First-principles data

GaLa4TeS2 (P2/m, monoclinic) by r²SCAN+rVV10 => La 5d PDOS per atom integrated over occupied states 2.1, occupied La 5d band center relative to the Fermi level -2.68 eV, La 4f PDOS per atom integrated over occupied states 0.2, occupied La 4f band center relative to the Fermi level -2.18 eV, Ga 4s PDOS per atom integrated over occupied states 1.2, occupied Ga 4s band center relative to the Fermi level -5.54 eV
IrRh4Y2B4 (Fmmm, orthorhombic) by r²SCAN => Y 4d PDOS per atom integrated over occupied states 1.9, occupied Y 4d band center relative to the Fermi level -3.32 eV, Rh 4d PDOS per atom integrated over occupied states 8.1, occupied Rh 4d band center relative to the Fermi level -3.91 eV, Ir 5d PDOS per atom integrated over occupied states 7.8, occupied Ir 5d band center relative to the Fermi level -4.15 eV
Mo5WV6 (Immm, orthorhombic) by r²SCAN => V 3d PDOS per atom integrated over occupied states 3.9, occupied V 3d band center relative to the Fermi level -1.60 eV, W 5d PDOS per atom integrated over occupied states 5.0, occupied W 5d band center relative to the Fermi level -2.19 eV, Mo 4d PDOS per atom integrated over occupied states 5.4, occupied Mo 4d band center relative to the Fermi level -2.14 eV
Al5CoV (P4/mmm, tetragonal) by r²SCAN => V 3d PDOS per atom integrated over occupied states 4.1, occupied V 3d band center relative to the Fermi level -1.85 eV, Co 3d PDOS per atom integrated over occupied states 8.1, occupied Co 3d band center relative to the Fermi level -2.16 eV, Al 3p PDOS per atom integrated over occupied states 2.2, occupied Al 3p band center relative to the Fermi level -4.08 eV
CrVC2 (R-3m, rhombohedral) by r²SCAN => V 3d PDOS per atom integrated over occupied states 3.7, occupied V 3d band center relative to the Fermi level -3.96 eV, Cr 3d PDOS per atom integrated over occupied states 4.9, occupied Cr 3d band center relative to the Fermi level -3.31 eV, C 2p PDOS per atom integrated over occupied states 3.3, occupied C 2p band center relative to the Fermi level -4.49 eV
ordered Ba0.8Ca0.2S (R-3m, rhombohedral) by r²SCAN+rVV10 => Ba 5p PDOS per atom integrated over occupied states 6.0, centre of gravity of the occupied Ba 5p states with respect to the top of the valence band -11.57 eV, S 3p PDOS per atom integrated over occupied states 5.5, centre of gravity of the occupied S 3p states with respect to the top of the valence band -0.92 eV
CsNaIn2I4 (P2/m) by r²SCAN+rVV10 => Cs 5p PDOS per atom integrated over occupied states 6.0, centre of gravity of the occupied Cs 5p states with respect to the top of the valence band -8.21 eV, In 5s PDOS per atom integrated over occupied states 2.0, centre of gravity of the occupied In 5s states with respect to the top of the valence band -3.10 eV, In 5p PDOS per atom integrated over occupied states 0.9, I 5p PDOS per atom integrated over occupied states 5.5
Ga4Pt2Ca3 (C2/m, monoclinic) by r²SCAN => Pt 5d PDOS per atom integrated over occupied states 9.1, occupied Pt 5d band center relative to the Fermi level -3.39 eV, Ga 4s PDOS per atom integrated over occupied states 1.4, occupied Ga 4s band center relative to the Fermi level -6.37 eV, Ga 4p PDOS per atom integrated over occupied states 2.5, occupied Ga 4p band center relative to the Fermi level -2.50 eV
BaLa5In6 (P2/m) by r²SCAN => In 5s PDOS per atom integrated over occupied states 1.3, occupied In 5s band center relative to the Fermi level -5.28 eV, In 5p PDOS per atom integrated over occupied states 2.1, occupied In 5p band center relative to the Fermi level -1.44 eV
Ga4IrRh2 (Cmmm, orthorhombic) by r²SCAN => Ga 4p PDOS per atom integrated over occupied states 2.0, occupied Ga 4p band center relative to the Fermi level -4.39 eV
AuPdLaSr (Amm2, orthorhombic) by r²SCAN => Au 5d PDOS per atom integrated over occupied states 9.7, occupied Au 5d band center relative to the Fermi level -4.94 eV
GaPdTeO6 (C2/c, monoclinic) by r²SCAN => Pd 4d PDOS per atom integrated over occupied states 8.1, centre of gravity of the occupied Pd 4d states with respect to the top of the valence band -3.11 eV, Ga 4s PDOS per atom integrated over occupied states 0.5, centre of gravity of the occupied Ga 4s states with respect to the top of the valence band -6.88 eV, Ga 4p PDOS per atom integrated over occupied states 0.7, centre of gravity of the occupied Ga 4p states with respect to the top of the valence band -4.83 eV
In6Mg5 (C2/m, monoclinic) by r²SCAN => In 5s PDOS per atom integrated over occupied states 1.4, occupied In 5s band center relative to the Fermi level -5.21 eV, In 5p PDOS per atom integrated over occupied states 2.5, occupied In 5p band center relative to the Fermi level -2.99 eV
NiSi64 (P-43m, cubic) by r²SCAN => Ni 3d PDOS per atom integrated over occupied states 9.1, centre of gravity of the occupied Ni 3d states with respect to the top of the valence band -1.41 eV, Si 3p PDOS per atom integrated over occupied states 2.8, centre of gravity of the occupied Si 3p states with respect to the top of the valence band -3.75 eV
C24H32N2NiO10 (P-1, triclinic) by r²SCAN+rVV10 => C 2p PDOS per atom integrated over occupied states 2.7, centre of gravity of the occupied C 2p states with respect to the top of the valence band -5.14 eV, O 2p PDOS per atom integrated over occupied states 4.8, centre of gravity of the occupied O 2p states with respect to the top of the valence band -4.19 eV
Sc8Si3AsTe4 (R-3m) by r²SCAN => Sc 3d PDOS per atom integrated over occupied states 1.8, occupied Sc 3d band center relative to the Fermi level -2.46 eV, Si 3p PDOS per atom integrated over occupied states 3.4, occupied Si 3p band center relative to the Fermi level -1.91 eV, As 4s PDOS per atom integrated over occupied states 1.6, occupied As 4s band center relative to the Fermi level -11.21 eV
Co6Ge2Si (Amm2, orthorhombic) by r²SCAN => Co 3d PDOS per atom integrated over occupied states 7.9, occupied Co 3d band center relative to the Fermi level -2.33 eV, Ge 4s PDOS per atom integrated over occupied states 1.4, occupied Ge 4s band center relative to the Fermi level -10.00 eV, Ge 4p PDOS per atom integrated over occupied states 3.1, occupied Ge 4p band center relative to the Fermi level -4.79 eV
Pt3NiLa3 (Imm2, orthorhombic) by r²SCAN => Pt 5d PDOS per atom integrated over occupied states 9.0, occupied Pt 5d band center relative to the Fermi level -3.44 eV
C14H19NO (Pc, monoclinic) by r²SCAN+rVV10 => C 2p PDOS per atom integrated over occupied states 2.9, centre of gravity of the occupied C 2p states with respect to the top of the valence band -4.45 eV, H 1s PDOS per atom integrated over occupied states 0.7, centre of gravity of the occupied H 1s states with respect to the top of the valence band -5.15 eV, O 2p PDOS per atom integrated over occupied states 4.8, centre of gravity of the occupied O 2p states with respect to the top of the valence band -3.26 eV
C32H36FeN4 (P-1, triclinic) by r²SCAN+rVV10 => C 2p PDOS per atom integrated over occupied states 2.8, centre of gravity of the occupied C 2p states with respect to the top of the valence band -5.94 eV
La2Co2Al (Cmmm) by r²SCAN => Al 3p PDOS per atom integrated over occupied states 2.1, occupied Al 3p band center relative to the Fermi level -1.58 eV
InTl2NaBr4 (P2/m, monoclinic) by r²SCAN+rVV10 => Br 4p PDOS per atom integrated over occupied states 5.4, centre of gravity of the occupied Br 4p states with respect to the top of the valence band -3.12 eV
C9H9N3O5 (P-1, triclinic) by r²SCAN+rVV10 => N 2p PDOS per atom integrated over occupied states 2.5, centre of gravity of the occupied N 2p states with respect to the top of the valence band -6.47 eV
FeSnF6·6H2O (R-3) by r²SCAN+U+rVV10 => O 2p PDOS per atom integrated over occupied states 5.1, centre of gravity of the occupied O 2p states with respect to the top of the valence band -5.88 eV, H 1s PDOS per atom integrated over occupied states 0.3, centre of gravity of the occupied H 1s states with respect to the top of the valence band -9.06 eV, F 2p PDOS per atom integrated over occupied states 5.6, centre of gravity of the occupied F 2p states with respect to the top of the valence band -5.70 eV